Calculated properties

tetragonal Ca4Bi2O (I4/mmm) / PBEsol / lowest optical-branch frequency at the BZ center (negative for an imaginary mode): 59.15 1/cm
orthorhombic TaPd2 (Immm), +1.2% biaxial strain in the (001) plane / optPBE-vdW / lowest optical-branch frequency at the BZ center (negative for an imaginary mode): 106.7 1/cm
Ba2ScAl3O8 (P3) / MACE-MPA-0 (machine-learned potential) / lowest optical-branch frequency at the BZ center (negative for an imaginary mode): -39.23 1/cm
orthorhombic In4AlP3Sb2 (Imm2), at 4 GPa / PBEsol / lowest optical-branch frequency at the BZ center (negative for an imaginary mode): 18.89 1/cm
CuGaI4 (I-4), at 1.5 GPa / CHGNet 0.3.0+D3(BJ) (machine-learned potential) / lowest optical-branch frequency at the BZ center (negative for an imaginary mode): 39.18 1/cm
tetragonal Ag2Ni3Zn (P4/mmm) / PBEsol / lowest optical-branch frequency at the BZ center (negative for an imaginary mode): 91.88 1/cm
orthorhombic Rb3CuI2 (Immm), +1.5% biaxial strain in the (001) plane, other dimensions held / SG4 / lowest optical-branch frequency at the BZ center (negative for an imaginary mode): 35.02 1/cm
monoclinic TiZrSi2 (C2/m) / PBEsol / lowest optical-branch frequency at the BZ center (negative for an imaginary mode): -85.35 1/cm
tetragonal BeZn3S4 (P-4m2) / r2SCAN+D3(BJ) / lowest optical-branch frequency at the BZ center (negative for an imaginary mode): 82.65 1/cm / average ε∞: 5.325 / n∞ (orientational average): 2.308 / extraordinary minus ordinary refractive index: 0.018
orthorhombic Ba3SrHf4O12 (Amm2), +3.6% biaxial strain in the (001) plane / r2SCAN (remark: doubtful) / lowest optical-branch frequency at the BZ center (negative for an imaginary mode): -55.00 1/cm / average ε∞: 4.256 / n∞ (orientational average): 2.063
trigonal Au2In2Sb (P-3m1) / r2SCAN / lowest optical-branch frequency at the BZ center (negative for an imaginary mode): 47.86 1/cm
orthorhombic CaMg5Ga2 (Immm) / PET-OMAD-S (machine-learned potential) / lowest optical-branch frequency at the BZ center (negative for an imaginary mode): 104.6 1/cm
BaTa2F6 (P-31m) / r2SCAN / lowest optical-branch frequency at the BZ center (negative for an imaginary mode): 81.77 1/cm
orthorhombic HfMoZr2Si4 (Pmmm) / HSE06 / lowest optical-branch frequency at the BZ center (negative for an imaginary mode): -94.29 1/cm
trigonal Sn4Si3C (P3m1), +2.25% biaxial strain in the (0001) plane / LDA / lowest optical-branch frequency at the BZ center (negative for an imaginary mode): 46.62 1/cm
InPO4 (F-43m) / PBEsol / lowest optical-branch frequency at the BZ center (negative for an imaginary mode): -123.5 1/cm / average ε∞: 2.169 / n∞ (orientational average): 1.473 / extraordinary minus ordinary refractive index: 0.000 [experimental value: InPO4 (orthorhombic, Cmcm): refractive index = 1.608 (least principal value)]
hexagonal MoN (P6_3/mmc), +1.2% biaxial strain in the (10-10) plane / r2SCAN / lowest optical-branch frequency at the BZ center (negative for an imaginary mode): 104.8 1/cm
ZrAuAl (F-43m) / PBEsol / lowest optical-branch frequency at the BZ center (negative for an imaginary mode): 194.6 1/cm
LaAuGa6 (P4/mmm), -2% biaxial strain in the (100) plane / PET-OMat-S (machine-learned potential) / lowest optical-branch frequency at the BZ center (negative for an imaginary mode): 39.29 1/cm
tetragonal ZrPd2Au (I4/mmm), at 20 GPa / EAM (force field) / lowest optical-branch frequency at the BZ center (negative for an imaginary mode): 116.0 1/cm
rhombohedral NiAuIn2 (R3m), on the lattice of NiAuAg2 / PET-OMat-S (machine-learned potential) / lowest optical-branch frequency at the BZ center (negative for an imaginary mode): 57.88 1/cm
trigonal Hf3TaSn2 (P-3m1) / PET-OMAD-S (machine-learned potential) / lowest optical-branch frequency at the BZ center (negative for an imaginary mode): 59.11 1/cm
hexagonal Cu6AuSn (P-6m2) / SevenNet-l3i5 (machine-learned potential) / lowest optical-branch frequency at the BZ center (negative for an imaginary mode): 62.79 1/cm
tetragonal PbZrN2 (I-42d) / PBEsol / lowest optical-branch frequency at the BZ center (negative for an imaginary mode): -112.6 1/cm
HfPtPdCu (I-4m2), +2.4% biaxial strain in the (001) plane, other dimensions held / PBEsol / lowest optical-branch frequency at the BZ center (negative for an imaginary mode): 113.2 1/cm
tetragonal CaCrMnP2 (I-4m2) / HSE06 (remark: doubtful: it relaxed to a cell whose proportions differ from the given one's by over 8%) / lowest optical-branch frequency at the BZ center (negative for an imaginary mode): 123.8 1/cm
Nb3Fe (Fm-3m), on the lattice of Nb3Ru / r2SCAN / lowest optical-branch frequency at the BZ center (negative for an imaginary mode): 187.0 1/cm
tetragonal RuO4 (I-42m), at 6 GPa / optB88-vdW / lowest optical-branch frequency at the BZ center (negative for an imaginary mode): 169.8 1/cm
hexagonal MoAs2 (P-6m2), on the lattice of CrAs2 / MACE-MPA-0 (machine-learned potential) (remark: doubtful: it relaxed to a cell whose proportions differ from the given one's by over 8%) / lowest optical-branch frequency at the BZ center (negative for an imaginary mode): 159.3 1/cm
CaRhAl5 (P4/mmm) / PBEsol / lowest optical-branch frequency at the BZ center (negative for an imaginary mode): 143.0 1/cm / phonon-limited in-plane resistivity ρab at 300 K: 12.86 uOhm cm / phonon-induced electrical resistivity in the c direction at 300 K: 20.86 uOhm cm / λe-ph: 0.317 / electronic mean free path at T = 300 K: 11.24 nm
hexagonal HfVS2Te2 (P-6m2) / r2SCAN+rVV10 / lowest optical-branch frequency at the BZ center (negative for an imaginary mode): 20.88 1/cm
CuGa3P2S2 (P-4m2) / AM05 / lowest optical-branch frequency at the BZ center (negative for an imaginary mode): 70.39 1/cm